First-principles data

Crystal & Space group & Theory & Length of lattice vector a [Å] & Unit cell dimension c [Å] & Mass per unit volume [g/cm^3] & ⟨dNN⟩ [Å] & Smallest interatomic separation [Å] \\
\hline
tetragonal AlFeMn & I4mm & DFT (PBEsol) & 2.654 & 9.490 & 6.845 & 2.391 & 2.341 \\